formula; space group; case; theory; remark; electronic heat capacity coefficient γ [mJ/(mol K²)]
Al9Mo2Nb; Fmmm; -; PBEsol+DMFT; -; 17.64
CoIr3(11-20); R-3m; 5.4 Å film; PBEsol+DMFT; doubtful: the k-mesh, or the interpolation on it, may be too coarse; 42.12